| Compound | Space group | Theory | Remark | Result |
|---|---|---|---|---|
| InSbTe₃ | Pnma | r2SCAN+rVV10 | - | unit cell volume (20 atoms) 697.4 Å³ |
| OsSc₂Zn | Fm-3m | r²SCAN | - | unit cell volume 274.9 Å³; number of formula units Z 4; volume per atom 17.18 Å³ |
| In₃Sn | C2/m | r²SCAN | - | cell volume V (8 atoms) 212.6 Å³; volume per atom 26.58 Å³ |
| MgSbTe2I | R-3m | rev-vdW-DF2 | - | conventional cell volume (hexagonal axes) 969.3 Å³; number of formula units Z 6 |
| F₆O₄PbZr₃ | Fm-3m | PBEsol | - | volume of the unit cell (112 atoms) 1296 Å³ |
| Ga₂NaS₄Tl | P4/mcc | r2SCAN+rVV10 | - | volume of the conventional unit cell 345.3 Å³; number of formula units Z 2; volume per atom 21.58 Å³ |
| Pu2TeI2 | R-3m | r2SCAN+rVV10 | - | conventional cell volume (hexagonal axes) 546.3 Å³; number of atoms in the cell 15 |
| O₅TaV | Pnma | r²SCAN | - | unit cell volume 462.7 Å³; number of formula units Z 4 |
| zinc-blende AlP | F-43m | PBE+D3 | - | unit-cell volume (Z = 4) 166.4 Å³ |
| cubic CaVO3 | Pm-3m | PBEsol | doubtful | cell volume 52.94 Å³; number of atoms in the cell 5 |
| Ga₂LiRu | Fm-3m | PET-OMAD-S (machine-learned potential) | - | volume of the unit cell (16 atoms) 214.0 Å³ |
| LiO₄SiY | P2₁/c | r²SCAN | - | cell volume V (28 atoms) 332.1 Å³; volume per atom 11.86 Å³ |
| BaBi₄Cs₄Sr₃ | I-42m | PET-OMat-S (machine-learned potential) | - | unit cell volume 1271 Å³; number of formula units Z 2 |
| 4H-Ge | - | r²SCAN | - | volume of the conventional unit cell 182.8 Å³; number of atoms in the cell 8 |
| Al₄Ge₂NiSr₂ | I4/mmm | r²SCAN | - | volume of the unit cell (Z = 2) 370.3 Å³; volume per atom 20.57 Å³ |
| CuInSeSnTe₃ | P1 | PET-OMAD-S (machine-learned potential) | - | volume of the unit cell 210.0 Å³; number of formula units Z 1 |
| GaInNSb | P3m1 | PET-OMat-S (machine-learned potential) | - | volume of the conventional unit cell 89.61 Å³; number of formula units Z 1; volume per atom 22.40 Å³ |
| kamiokite (Fe₂Mo₃O₈) | - | PBEsol | - | unit cell volume 280.3 Å³; number of atoms in the cell 26 |
| rutile O₂Ti | - | GFN1-xTB (tight binding) | - | cell volume V (6 atoms) 55.57 Å³ |
| AuPd₅ | P4/mmm | PET-OMat-S (machine-learned potential) | - | volume of the conventional unit cell (Z = 1) 94.44 Å³ |
| MnN₂Ti | R-3m | r²SCAN | - | volume of the unit cell (hexagonal axes, 24 atoms) 228.2 Å³; volume per atom 9.510 Å³ |
| AlCInZr₂ | P4/mmm | rMS-RPBEl | - | conventional cell volume 87.41 Å³; number of formula units Z 1 |
| Se₄Sn₃Zn | R-3m | HSE06 | - | unit cell volume (hexagonal axes) 601.9 Å³; number of atoms in the cell 24 |
| ordered Rb₀.₅Li₀.₅O | P6₃/mmc | r²SCAN | - | conventional cell volume 112.7 Å³; number of atoms in the cell 8; volume per atom 14.08 Å³ |
| Co₄Ga₃Hf | P4/mmm | PBEsol | - | cell volume V (8 atoms) 98.15 Å³ |
| C₂CdSiTi₄ | P-6m2 | r2SCAN+SOC | - | unit-cell volume 111.0 Å³; number of formula units Z 1 |
| FeMn₂Ni₄Pt₂ | Immm | r²SCAN | not the ground state; doubtful | volume of the conventional unit cell 227.8 Å³; number of formula units Z 2 |
| Ag₆In | C2/m | r²SCAN | - | volume of the unit cell (14 atoms) 250.6 Å³ |
| Bi₃In₄O₁₂Sb | Pm | HSE12 | - | conventional cell volume (Z = 1) 270.1 Å³ |
| NS₄SiTa₂ | P-3m1 | r2SCAN+rVV10 | - | unit cell volume (8 atoms) 134.5 Å³ |
| Nd4HgS2 | Cmcm | r²SCAN | - | unit cell volume (Z = 4) 780.1 Å³ |
| Mg₄O₃S₅ | R3 | PBEsol | - | unit cell volume (hexagonal axes, Z = 3) 530.7 Å³; volume per atom 14.74 Å³ |